[r²SCAN] monoclinic Ti3Si2Ge4 (C2, No. 5): volume of the conventional unit cell (18 atoms) = 273.3 Å³, volume per atom = 15.18 Å³
[r²SCAN+rVV10] orthorhombic rubidium germanium triiodide (RbGeI3) (Pna21, No. 33): cell volume (20 atoms) = 812.8 Å³, volume per atom = 40.64 Å³
[r²SCAN+rVV10] hexagonal Swarts reagent (SbF3) (P63, No. 173): volume of the conventional unit cell (8 atoms) = 133.0 Å³
[r²SCAN+rVV10] cubic TcFr2Br6 (Fm-3m, No. 225): unit cell volume (36 atoms) = 1245 Å³